Computed values

r²SCAN+rVV10 predicts that monoclinic YLaAs₄ [Cc, No. 9] has a unit cell volume (Z = 8) of 1132 Å³. r²SCAN predicts that monoclinic Mn₂CuF₆ [P2₁/c, No. 14] has a unit cell volume (Z = 2) of 221.9 Å³ and a volume per atom of 12.33 Å³.